DFT results

Calculations on the HgF₂(111)/InVO₄(010) heterointerface, fit 2 with r2SCAN+rVV10 with HSE06 band edges yield a valence band offset ΔE_v (positive if lower in InVO₄) of -0.0681 eV and a conduction band offset ΔE_c (positive if lower in InVO₄) of -2.23 eV. Calculations on P-3m1 CaMg2N2(0001) on Pbcn MgTe2O5(010) with r2SCAN+rVV10 with HSE06 band edges yield a valence band offset ΔE_v (positive if lower in MgTe₂O₅) of 2.08 eV and a conduction band offset ΔE_c (positive if lower in MgTe₂O₅) of 2.12 eV. With r2SCAN+rVV10 with HSE06 band edges, we obtain for the MgO(100)/Ba₂ZnO₃(001) heterointerface a valence band offset ΔE_v (positive if lower in Ba₂ZnO₃) of -0.20 eV and a conduction band offset ΔE_c (positive if lower in Ba₂ZnO₃) of 2.03 eV. With r2SCAN+rVV10 with HSE06 band edges, we obtain for the LaN(100)/LaSeF(101̄0) heterointerface a valence band offset ΔE_v (positive if lower in LaSeF) of 1.65 eV and a conduction band offset ΔE_c (positive if lower in LaSeF) of -0.16 eV. Calculations on the MgO(100)/HfSe₃(001) heterointerface with r2SCAN+rVV10 with HSE06 band edges yield a valence band offset ΔE_v (positive if lower in HfSe₃) of -0.781 eV and a conduction band offset ΔE_c (positive if lower in HfSe₃) of 5.09 eV. With r2SCAN+rVV10 with HSE06 band edges, we obtain for F-43m AlP(110) on F-43m CuBr(110) (remark: not checked against measurements) a valence band offset ΔE_v (positive if lower in CuBr) of -0.21 eV and a conduction band offset ΔE_c (positive if lower in CuBr) of -0.13 eV. With r2SCAN+rVV10 with HSE06 band edges, we obtain for Pna21 BiInO3(010) on F-43m CdS(110) a valence band offset ΔE_v (positive if lower in CdS) of -0.359 eV. With r2SCAN+rVV10 with HSE06 band edges, we obtain for the RuSi(100)/MgWO₄(010) heterointerface a valence band offset ΔE_v (positive if lower in MgWO₄) of 3.59 eV and a conduction band offset ΔE_c (positive if lower in MgWO₄) of -0.526 eV. Calculations on the Sb₂Se₃(100)/YScO₃(001) heterointerface with r2SCAN+rVV10 with HSE06 band edges yield a valence band offset ΔE_v (positive if lower in YScO₃) of 1.63 eV and a conduction band offset ΔE_c (positive if lower in YScO₃) of -3.33 eV. Calculations on Pnma SrCaSi(001) on P-3m1 HfS2(0001) with r2SCAN+rVV10 with HSE06 band edges yield a valence band offset ΔE_v (positive if lower in HfS₂) of 1.38 eV and a conduction band offset ΔE_c (positive if lower in HfS₂) of 0.37 eV. With r2SCAN+rVV10 with HSE06 band edges, we obtain for the Te(101̄0)/As₂S₃(010) heterointerface a valence band offset ΔE_v (positive if lower in As₂S₃) of 1.62 eV and a conduction band offset ΔE_c (positive if lower in As₂S₃) of -0.673 eV. Calculations on the In₂Se₃(101̄0)/MgMoO₄(010) heterointerface with r2SCAN+rVV10 with HSE06 band edges yield a valence band offset ΔE_v (positive if lower in MgMoO₄) of 2.32 eV and a conduction band offset ΔE_c (positive if lower in MgMoO₄) of -0.93 eV. Calculations on the ZnO(112̄0)/Zr₃GeO₈(101) heterointerface, fit 2 with r2SCAN+rVV10 with HSE06 band edges yield a valence band offset ΔE_v (positive if lower in Zr₃GeO₈) of 0.911 eV and a conduction band offset ΔE_c (positive if lower in Zr₃GeO₈) of -2.28 eV. Calculations on I-42d CdSnP2(110) on I-42d CuInSe2(110) with r2SCAN+rVV10 with dielectric-dependent hybrid r2SCAN band edges (remark: not checked against measurements) yield a valence band offset ΔE_v (positive if lower in CuInSe₂) of -0.11 eV and a conduction band offset ΔE_c (positive if lower in CuInSe₂) of 0.41 eV. Calculations on the CdTe(111)B/GaPO₄(0001) heterointerface with r2SCAN+rVV10 with HSE06 band edges yield a valence band offset ΔE_v (positive if lower in GaPO₄) of 3.85 eV and a conduction band offset ΔE_c (positive if lower in GaPO₄) of -1.58 eV. With r2SCAN+rVV10 with dielectric-dependent hybrid r2SCAN band edges, we obtain for the MgGeAs₂(101)/AgGaSe₂(101) heterointerface, fit 2 (remark: this method missed its lab check) a valence band offset ΔE_v (positive if lower in AgGaSe₂) of 0.45 eV and a conduction band offset ΔE_c (positive if lower in AgGaSe₂) of 0.53 eV. With r2SCAN+rVV10 with HSE06 band edges, we obtain for the Ca₃BiN(110)/K₂Te(110) heterointerface a valence band offset ΔE_v (positive if lower in K₂Te) of 2.77 eV and a conduction band offset ΔE_c (positive if lower in K₂Te) of 0.70 eV. Calculations on the SiGe(110)/CaTa₄O₁₁(112̄0) heterointerface with r2SCAN+rVV10 with HSE06 band edges yield a valence band offset ΔE_v (positive if lower in CaTa₄O₁₁) of 3.40 eV and a conduction band offset ΔE_c (positive if lower in CaTa₄O₁₁) of -0.54 eV. Calculations on Pm-3m CsAu(110) on R-3m Ba3V2O8(01-15) with r2SCAN+rVV10 with HSE06 band edges yield a valence band offset ΔE_v (positive if lower in Ba₃V₂O₈) of 3.19 eV and a conduction band offset ΔE_c (positive if lower in Ba₃V₂O₈) of -1.08 eV. With r2SCAN+rVV10 with HSE06 band edges, we obtain for the ZnSiO₃(110)/V₂O₅(001) heterointerface a valence band offset ΔE_v (positive if lower in V₂O₅) of 0.869 eV and a conduction band offset ΔE_c (positive if lower in V₂O₅) of 3.59 eV. With r2SCAN+rVV10 with HSE06 band edges, we obtain for the ZnTe(110)/NaI(100) heterointerface a valence band offset ΔE_v (positive if lower in NaI) of 1.24 eV and a conduction band offset ΔE_c (positive if lower in NaI) of -1.19 eV. Calculations on the ZnSe(110)/MgSe(100) heterointerface with r2SCAN+rVV10 with HSE06 band edges yield a valence band offset ΔE_v (positive if lower in MgSe) of 0.211 eV and a conduction band offset ΔE_c (positive if lower in MgSe) of 0.0152 eV. Calculations on I4/mmm XeF2(101) on Fm-3m SrO(100) with r2SCAN+rVV10 with HSE06 band edges yield a valence band offset ΔE_v (positive if lower in SrO) of -2.28 eV and a conduction band offset ΔE_c (positive if lower in SrO) of -3.17 eV. With r2SCAN+rVV10 with HSE06 band edges, we obtain for the Bi₂SiO₅(100)/HfS₃(001) heterointerface a valence band offset ΔE_v (positive if lower in HfS₃) of -1.08 eV and a conduction band offset ΔE_c (positive if lower in HfS₃) of 0.723 eV.